Ti₆Ni₅Rh (space group C2/m) was studied in r2SCAN meta-GGA, where its NN Ti–Ni separation equals 2.50 Å and its NN Ti–Rh separation equals 2.63 Å.

K₃InPu₂S₆ (space group C2/m) was studied in r2SCAN+rVV10, where its NN In–S separation equals 2.70 Å, its NN Pu–S separation equals 2.81 Å and its NN K–S separation equals 3.15 Å.

Na₂ScReO₆ (space group R3̄) was studied in r2SCAN meta-GGA, where its NN Re–O separation equals 1.87 Å, its NN Sc–O separation equals 2.08 Å and its NN Na–O separation equals 2.37 Å.

Within r2SCAN+rVV10, RaCd₂Sb₂ (space group P3̄m1) is found to have a NN Cd–Sb separation of 2.90 Å and a NN Ra–Sb separation of 3.58 Å.

Zr3Ni6Si2 (space group Im-3m) was studied in r2SCAN meta-GGA, where its NN Ni–Si separation equals 2.34 Å and its NN Zr–Ni separation equals 2.69 Å.

Within r2SCAN meta-GGA, Ti₂Co₃In (space group P3̄m1) is found to have a NN Ti–Co separation of 2.49 Å and a NN Co–In separation of 2.62 Å.

Within r2SCAN meta-GGA, RbPaAs₂O₆ (space group R3̄) is found to have a NN As–O separation of 1.76 Å, a NN Pa–O separation of 2.18 Å and a NN Rb–O separation of 3.11 Å.

Pd₅Ag₃ (space group Fmmm) was studied in r2SCAN meta-GGA, where its Pd–Pd nearest-neighbor distance equals 2.76 Å and its NN Pd–Ag separation equals 2.77 Å.

C₉H₁₉B₁₀N (space group P1̄) was studied in r2SCAN+rVV10, where its NN H–N separation equals 1.02 Å, its NN C–H separation equals 1.08 Å, its NN H–B separation equals 1.18 Å and its C–C nearest-neighbor distance equals 1.39 Å.

Within r2SCAN meta-GGA, MnAuZn₂ (space group Fm3̄m) is found to have a NN Au–Zn separation of 2.68 Å and a NN Mn–Zn separation of 2.68 Å.

Within r2SCAN meta-GGA, B2 YIn (space group Pm3̄m) is found to have a NN Y–In separation of 3.25 Å.

titanium monoarsenide (TiAs) (space group P6₃/mmc) was studied in r2SCAN meta-GGA, where its NN Ti–As separation equals 2.53 Å.

La₂Ag₆Zn (space group P3̄m1) was studied in r2SCAN meta-GGA, where its NN Ag–Zn separation equals 2.71 Å and its NN La–Ag separation equals 3.22 Å.

Within r2SCAN meta-GGA, PbUO₂(SeO₃)₂ (space group Pmc2₁) is found to have a NN Se–O separation of 1.67 Å, a NN U–O separation of 1.81 Å and a NN Pb–O separation of 2.34 Å.

Bi₂ScS₄Br (space group C2/m) was studied in r2SCAN+rVV10, where its NN Sc–S separation equals 2.58 Å, its NN Bi–S separation equals 2.66 Å and its NN Bi–Br separation equals 3.22 Å.

CoPS (space group Pca21) was studied in r2SCAN meta-GGA, where its NN P–S separation equals 2.15 Å and its NN Co–P separation equals 2.23 Å.

Within r2SCAN+rVV10, C₁₂H₁₀Cu₃I₃N₆ (space group P1̄) is found to have a NN Cu–I separation of 2.52 Å.

Within r2SCAN+rVV10, AgIr4Te8 (space group F-43m) is found to have a NN Ir–Te separation of 2.65 Å and a NN Ag–Te separation of 2.69 Å.

HfPd₂Pt₅ (space group Fmmm) was studied in r2SCAN meta-GGA, where its NN Pd–Pt separation equals 2.79 Å and its NN Hf–Pt separation equals 2.80 Å.

Ba₂In₃Sn₂ (space group C2/m) was studied in r2SCAN meta-GGA, where its NN In–Sn separation equals 2.98 Å, its In–In nearest-neighbor distance equals 3.01 Å and its NN Ba–Sn separation equals 3.54 Å.

Within r2SCAN+U, Ca₃Co₂Si₄O₁₄ (space group Cm) is found to have a NN Si–O separation of 1.58 Å, a NN Co–O separation of 1.82 Å and a NN Ca–O separation of 2.34 Å.

Rb₂TlBaBr₅ (space group Cmc2₁) was studied in r2SCAN+rVV10, where its NN Tl–Br separation equals 3.09 Å, its NN Ba–Br separation equals 3.13 Å and its NN Rb–Br separation equals 3.37 Å.

RaAgBr3 (space group C2/m) was studied in r2SCAN+rVV10, where its NN Ag–Br separation equals 2.64 Å and its NN Ra–Br separation equals 3.30 Å.

ordered Hf₀.₅Ti₀.₅As (space group P6̄m2) was studied in r2SCAN meta-GGA, where its NN Ti–As separation equals 2.54 Å and its NN Hf–As separation equals 2.64 Å.

CaPt₂AuO₆ (space group Cmmm) was studied in r2SCAN meta-GGA, where its NN Au–O separation equals 2.02 Å, its NN Pt–O separation equals 2.02 Å and its NN Ca–O separation equals 2.34 Å.

Tl₄I₃F (space group Immm) was studied in r2SCAN+rVV10, where its NN Tl–F separation equals 2.60 Å and its NN Tl–I separation equals 3.42 Å.

Within r2SCAN meta-GGA, V₃MoCr₂ (space group P4/mmm) is found to have a NN V–Cr separation of 2.56 Å and a NN V–Mo separation of 2.62 Å.

Within r2SCAN+rVV10, C₁₀H₁₀ClFN₂OS (space group P1̄) is found to have a NN C–S separation of 1.67 Å and a NN C–Cl separation of 1.81 Å.

Within r2SCAN meta-GGA, Gd₂Pd₃PtSn₂ (space group P3m1) is found to have a NN Pd–Sn separation of 2.74 Å, a NN Pt–Sn separation of 2.74 Å, a NN Gd–Pd separation of 3.01 Å and a NN Gd–Pt separation of 3.02 Å.

Cs₄Na₂BiSb (space group P6̄m2) was studied in r2SCAN+rVV10, where its NN Na–Bi separation equals 3.35 Å, its NN Na–Sb separation equals 3.35 Å, its NN Cs–Na separation equals 3.91 Å and its NN Cs–Sb separation equals 3.91 Å.

CH4I (space group Ama2) was studied in r2SCAN+rVV10, where its NN C–H separation equals 1.08 Å and its NN H–I separation equals 3.33 Å.

Within r2SCAN meta-GGA, Sc₈NiIn₃ (space group P6₃mc) is found to have a NN Sc–Ni separation of 2.51 Å and a NN Sc–In separation of 2.91 Å.